Task: estimate the r²SCAN result for Sn5O10P2 in P-1.
Answer: modulus of rigidity 12.4 GPa, Young's modulus 30.2 GPa, transverse contraction ratio 0.22, density 4.55 g/cc, bulk modulus −V(∂P/∂V) 17.1 GPa and A_U 1.5